DFT results

Q: What does DFT-PBE give for ScAl3N4 (Cm)?
A: The volume of the unit cell (16 atoms) is 185.3 Å³ and the volume per atom is 11.58 Å³.

Q: What does DFT-PBEsol give for Sc2GeO4 (Fd-3m, No. 227)?
A: The unit cell volume (Z = 8) is 722.6 Å³.

Task: estimate the DFT-r2SCAN result for the strontium calcium magnesium phosphide SrCaMgP2 (Cmc21, No. 36).
Answer: volume of the conventional unit cell (20 atoms) 497.4 Å³ and volume per atom 24.87 Å³

Q: What does r²SCAN+rVV10 give for AgMgBeAlSe4 (I-4, No. 82)?
A: The volume of the conventional unit cell is 361.9 Å³ and the number of formula units Z is 2.

Q: What does DFT-PBEsol give for the W-Pt-Cu compound W6PtCu (Pm-3, No. 200)?
A: The cell volume V is 120.7 Å³ and the number of formula units Z is 1.

Task: estimate the vdW-DF3-opt2 result for the Pd-Ag-Sn compound Pd2AgSn (Fm-3m, No. 225).
Answer: unit cell volume (Z = 4) 266.3 Å³

Task: estimate the DFT-r2SCAN result for the Lu-Ta-Os compound LuTaOs2 (Fm-3m, No. 225).
Answer: volume of the unit cell 270.1 Å³ and number of formula units Z 4

Q: What does DFT-PBEsol give for ZnCdGaIn3O8 (R3m, No. 160)?
A: The unit cell volume (hexagonal axes, 42 atoms) is 532.9 Å³.

Q: What does DFT-r2SCAN give for K3NiSiO5 (C2/m, No. 12)?
A: The unit cell volume (Z = 4) is 710.8 Å³.

Q: What does PBE+D3(BJ) give for the platinum tin telluride Pt2SnTe6 (P-3m1, No. 164)?
A: The unit cell volume is 234.2 Å³ and the number of formula units Z is 1.

Task: estimate the PET-OMAD-S (machine-learned potential) result for the Zr-Nb-Pd compound Zr2Nb2Pd (I4/mmm, No. 139).
Answer: cell volume V 185.1 Å³ and number of atoms in the cell 10

Q: What does r²SCAN+D4 give for Bi4Te3S3 (R3m, No. 160)?
A: The conventional cell volume (hexagonal axes) is 918.0 Å³ and the number of formula units Z is 3.

Task: estimate the DFT-r2SCAN result for BaSrLaRuO6 (F-43m, No. 216) (remark: not the ground state).
Answer: volume of the conventional unit cell (40 atoms) 620.7 Å³

Q: What does MACE-MPA-0 (machine-learned potential) give for TlInP2 (P4/mmm)?
A: The unit-cell volume (Z = 1) is 99.18 Å³.

Task: estimate the PET-MAD-S 1.6 (machine-learned potential) result for AgLaY (Cmcm).
Answer: cell volume 342.9 Å³ and number of formula units Z 4

Task: estimate the DFT-r2SCAN result for CoPt4Ni4 (I4/mmm).
Answer: cell volume V (18 atoms) 234.3 Å³ and volume per atom 13.01 Å³

Task: estimate the DFT-r2SCAN result for the Gd-Ni-Ga compound GdNiGa4 (Cmcm, No. 63).
Answer: unit cell volume (Z = 4) 407.5 Å³ and volume per atom 16.98 Å³

Task: estimate the DFT-r2SCAN result for the yttrium niobium iron silicide Y2NbFeSi2 (P-4m2, No. 115).
Answer: cell volume 118.0 Å³, number of atoms in the cell 6 and volume per atom 19.67 Å³

Q: What does DFT (LDA) give for GeSi3 (Cmcm, No. 63)?
A: The volume of the unit cell is 321.0 Å³ and the number of atoms in the cell is 16.

Q: What does MACE-MPA-0 (machine-learned potential) give for the lanthanum cobalt nickel sulfide La2CoNiS6 (R-3, No. 148)?
A: The cell volume V (hexagonal axes, 30 atoms) is 562.7 Å³ and the volume per atom is 18.76 Å³.

Q: What does GFN1-xTB (tight binding) give for NbSSe (P-6m2)?
A: The volume of the unit cell (12 atoms) is 195.2 Å³.

Task: estimate the PBEsol, at 300 K with vibrations, on the crystal relaxed again in that result for AlTi4N3 MAX phase.
Answer: unit cell volume (16 atoms) 178.7 Å³ and volume per atom 11.17 Å³

Task: estimate the r²SCAN+rVV10 result for ordered inverse spinel magnesium indate (P4122, No. 91).
Answer: volume of the conventional unit cell 346.9 Å³ and number of formula units Z 4

Q: What does r²SCAN+rVV10 give for BiCuSe2 (P-3m1)?
A: The unit cell volume is 192.1 Å³ and the number of atoms in the cell is 8.